First-principles data

| crystal | space group | functional | density of electronic states at ε_F [per eV per atom] |
|---|---|---|---|
| orthorhombic Tl₅Gd₃ | Cmcm, no. 63 | r2SCAN | 0.53 |